With r2SCAN+rVV10, we obtain for the MoS2(0001) [P63/mmc]/MoSe2(0001) [P63/mmc] interface a work of separation of 0.38 J/m², a shortest distance across of 3.62 Å and an interface dipole of 0.07 eV. Calculations on the ZrS2(0001) [P-3m1]/CdTe(110) [F-43m] interface with r2SCAN+rVV10 yield a work of separation of 0.19 J/m², a shortest distance across of 3.54 Å and an interface dipole of 0.13 eV. Calculations on the Y5Si3(0001) [P63/mcm]/Cr2AlC(0001) [P63/mmc] interface with r2SCAN+rVV10 yield a work of separation of 3.69 J/m², a shortest distance across of 2.35 Å and a contact potential of -1.01 eV. With r2SCAN+rVV10, we obtain for the KInTe2(100) [I4/mcm]/InP(111)B [F-43m] interface a work of separation of 0.479 J/m², a shortest distance across of 2.48 Å and an interface dipole of -0.421 eV. With r2SCAN+rVV10, we obtain for the PtSe2(0001) [P-3m1]/Li2O(111) [Fm-3m] interface (remark: this method failed a lab check: work of separation) a work of separation of 0.35 J/m². With r2SCAN+rVV10, we obtain for the Bi(0001)–olivine-type Mg2SiO4(100) interface (remark: this method failed a lab check: a work of adhesion's change between two substrates) a work of separation of 0.390 J/m², a work of adhesion (at most twice the metal's surface energy) of 0.390 J/m² and a contact angle of 75.3 degrees. With r2SCAN+rVV10, we obtain for the RbErO2(0001) [R-3m]/GeSe(100) [Pnma] interface a work of separation of 0.27 J/m², a shortest distance across of 3.63 Å and an interface dipole of -2.45 eV. Calculations on the Cs2PtC2(11-20) [P-3m1]/Nb2O5(111) [C2/c] interface with r2SCAN+rVV10 yield a work of separation of 0.727 J/m², a shortest distance across of 2.46 Å and an interface dipole of -2.24 eV. With r2SCAN+rVV10, we obtain for Fm-3m CeO2(111) on P-3m1 Nd2O2Se(0001) a work of separation of 2.45 J/m², a shortest distance across of 2.31 Å and an interface dipole of 0.57 eV. With r2SCAN+rVV10, we obtain for the Sc5Ge3(0001) [P63/mcm]/AlN(10-10) [P63mc] interface (remark: this method failed a lab check: work of separation) a work of separation of 2.23 J/m². Calculations on Fm-3m NaI(100) on F-43m AgI(100) with r2SCAN+rVV10 yield a work of separation of 0.310 J/m², a shortest distance across of 3.04 Å and an interface dipole of -1.18 eV. With r2SCAN+rVV10, we obtain for the Al(100) [Fm-3m]/Co2AlSi2(01-11) [P-3m1] interface, lattice match 4 a work of separation of 2.53 J/m², a shortest distance across of 2.33 Å and a contact potential of -0.245 eV. With r2SCAN+rVV10, we obtain for the Nb2C(100) [Pnma]/Na3As(10-10) [P63/mmc] interface (remark: this method failed a lab check: work of separation) a work of separation of 1.50 J/m². With r2SCAN+rVV10, we obtain for R-3m NaHoS2(10-14) on I-42d AgAlS2(110) a work of separation of 0.84 J/m², a shortest distance across of 2.32 Å and an interface dipole of -1.73 eV. Calculations on the Ti2AlC(0001) [P63/mmc]/Rb2Se(111) [Fm-3m] interface with r2SCAN+rVV10 (remark: this method failed a lab check: work of separation) yield a work of separation of 1.13 J/m². With r2SCAN+rVV10, we obtain for the Ta(110)–Ti-terminated Mn5Si3-type Ti5Si3(10−11) interface a work of separation of 4.26 J/m², a work of adhesion (at most twice the metal's surface energy) of 4.26 J/m², a contact angle of 61 degrees and a spacing of 1.81 Å. With r2SCAN+rVV10, we obtain for the Rh(001)–Al2O3(100) (β-gallia type) interface (remark: this method failed a lab check: a work of adhesion's change between two substrates) a work of separation of 0.940 J/m², a work of adhesion (at most twice the metal's surface energy) of 0.944 J/m² and a contact angle of 134 degrees. Calculations on the KBr(100) [Fm-3m]/YNiBi(110) [F-43m] interface, lattice match 3 with r2SCAN+rVV10 yield a work of separation of 0.448 J/m², a shortest distance across of 2.56 Å and an interface dipole of -2.08 eV. Calculations on the ErAs(100) [Fm-3m]/TiN(100) [Fm-3m] interface, lattice match 2 with r2SCAN+rVV10 yield a work of separation of 1.12 J/m², a shortest distance across of 2.57 Å and a contact potential of 1.35 eV. Calculations on Imma Zn2SnO4(010) [spinel (110)] on R3m GeTe(11-20) with r2SCAN+rVV10 yield a work of separation of 1.40 J/m², a shortest distance across of 1.91 Å and an interface dipole of -0.50 eV. With r2SCAN+rVV10, we obtain for the Pt(001)–delafossite-type PtCoO2(11−20) interface a work of separation of 2.59 J/m², a work of adhesion (at most twice the metal's surface energy) of 2.59 J/m², a contact angle of 88 degrees and a spacing of 2.03 Å. With r2SCAN+rVV10, we obtain for the Pt(100) [Fm-3m]/Cu(100) [Fm-3m] interface a work of separation of 4.10 J/m², a shortest distance across of 2.43 Å and a contact potential of 1.21 eV. With r2SCAN+rVV10, we obtain for the Ir(001)–TiO2-terminated cubic perovskite-type BaTiO3(001) interface (remark: this method failed a lab check: a work of adhesion's change between two substrates) a work of separation of 1.88 J/m², a work of adhesion (at most twice the metal's surface energy) of 1.88 J/m² and a contact angle of 118 degrees. Calculations on the Sr(111)–C(001) (diamond type) interface with r2SCAN+rVV10 (remark: this method failed its lab check) yield a work of separation of 2.27 J/m², a work of adhesion (at most twice the metal's surface energy) of 0.86 J/m² and a contact angle of 0 degrees. Calculations on P4/nmm LaCuOSe(101) on P63mc GaN(10-10) with r2SCAN+rVV10 yield a work of separation of 0.99 J/m², a shortest distance across of 1.87 Å and an interface dipole of -1.54 eV. Calculations on F-43m YNiSb(100) on P21/c TaON(11-1) with r2SCAN+rVV10 yield a work of separation of 1.65 J/m², a shortest distance across of 1.92 Å and an interface dipole of -0.714 eV. With r2SCAN+rVV10, we obtain for the Pt(111) [Fm-3m]/NiWO4(120) [P2/c] interface (remark: this method failed a lab check: work of separation) a work of separation of 0.702 J/m². Calculations on the Rh(100) [Fm-3m]/VRh3(100) [Pm-3m] interface, lattice match 2 with r2SCAN+rVV10 yield a work of separation of 6.85 J/m², a shortest distance across of 2.61 Å and a contact potential of 0.139 eV. Calculations on the Li2O(111) [Fm-3m]/MgNb2O6(100) [Pbcn] interface with r2SCAN+rVV10 yield a work of separation of 1.77 J/m², a shortest distance across of 1.82 Å and an interface dipole of 0.02 eV. Calculations on the InPS4(100) [I-4]/TiO2(100) [P42/mnm] interface with r2SCAN+rVV10 yield a work of separation of 0.380 J/m², a shortest distance across of 2.14 Å and an interface dipole of -0.306 eV. Calculations on P-31m BaSb2O6(10-11) on Fm-3m SrO(100) with r2SCAN+rVV10 yield a work of separation of 1.37 J/m², a shortest distance across of 2.05 Å and an interface dipole of 2.24 eV. Calculations on the Cu2ZnGeS4(001) [I-42m]/SrH2(100) [Pnma] interface with r2SCAN+rVV10 yield a work of separation of 1.08 J/m², a shortest distance across of 1.58 Å and an interface dipole of 0.717 eV.